DFT results

We ran r2SCAN meta-GGA on Ta2Ru [I4/mmm] and found that its unit cell volume is 98.79 Å³, its number of formula units Z is 2 and its volume per atom is 16.47 Å³. We ran DFT (PBEsol) on NaCO2 [P21/c] and found that its unit cell volume (16 atoms) is 189.6 Å³ and its volume per atom is 11.85 Å³. When BaSn3 [#194] is calculated with DFT-LDA, the unit cell volume is 235.5 Å³ and the number of atoms in the cell is 8. When Eu2GeSe4 [#4] is calculated with r2SCAN meta-GGA, the unit cell volume is 392.0 Å³ and the number of atoms in the cell is 14. When GeSb2Te4 [#119] is calculated with DFT (PBE), the unit cell volume is 450.7 Å³, the number of atoms in the cell is 14 and the volume per atom is 32.19 Å³. When HgCd3O4 [#65] is calculated with r2SCAN meta-GGA, the unit cell volume (16 atoms) is 216.5 Å³ and the volume per atom is 13.53 Å³. We ran r2SCAN meta-GGA on defect stannite ZnIn2Se4 and found that its unit cell volume is 385.9 Å³ and its number of formula units Z is 2. When GaNbO4 [#109] is calculated with DFT (PBEsol), the unit cell volume is 260.6 Å³, the number of atoms in the cell is 24 and the volume per atom is 10.86 Å³. We ran r2SCAN+D4 on Sr2SnS3F2 [Pnma] and found that its unit cell volume is 665.6 Å³, its number of formula units Z is 4 and its volume per atom is 20.80 Å³. When La2AlInO6 [R-3] is calculated with r2SCAN meta-GGA, the unit cell volume (hexagonal axes) is 373.5 Å³ and the number of formula units Z is 3. When Ba2SrIrSe6 [Fm-3m] is calculated with GAM, the unit cell volume is 1268 Å³, the number of formula units Z is 4 and the volume per atom is 31.70 Å³. We ran DFT (PBEsol) on HfTaAl [Ima2] and found that its unit cell volume (12 atoms) is 217.9 Å³ and its volume per atom is 18.16 Å³. When Ru2Ir2Co [#160] is calculated with MACE-MPA-0 (machine-learned potential), the unit cell volume (hexagonal axes, 15 atoms) is 205.2 Å³. When VZnHgGa [#47] is calculated with r2SCAN meta-GGA, the unit cell volume is 62.54 Å³, the number of formula units Z is 1 and the volume per atom is 15.63 Å³. We ran PBE+U on LiCo2F6 [P42nm] and found that its unit cell volume (Z = 2) is 202.1 Å³. We ran DFT (PBE) on TlAlH4 [#15] and found that its unit cell volume (Z = 4) is 287.3 Å³. When CoAlCrBSe6 [P-1] is calculated with r2SCAN+rVV10, the unit cell volume is 1598 Å³ and the number of atoms in the cell is 80. When AgMg2AlO4 [I-42m] is calculated with HISS, the unit cell volume (Z = 2) is 193.1 Å³ and the volume per atom is 12.07 Å³. We ran DFT (PBEsol) on CdPbSnSe3 [#156] and found that its unit cell volume is 154.1 Å³ and its number of formula units Z is 1. When BaInAlF6 [#156] is calculated with r2SCAN meta-GGA, the unit cell volume is 130.5 Å³ and the number of formula units Z is 1. When Na3AlP2 [Ibam] is calculated with HSE06 hybrid DFT, the unit cell volume is 537.9 Å³ and the number of formula units Z is 4. When RbUO3 [#221] is calculated with HSE06 hybrid DFT, the unit cell volume is 80.42 Å³, the number of formula units Z is 1 and the volume per atom is 16.08 Å³. We ran r2SCAN+SOC on BaNiSn3 [#107] and found that its unit cell volume (Z = 2) is 256.1 Å³. We ran r2SCAN+U on BaCo2O4 [#82] and found that its unit cell volume (14 atoms) is 227.5 Å³ and its volume per atom is 16.25 Å³.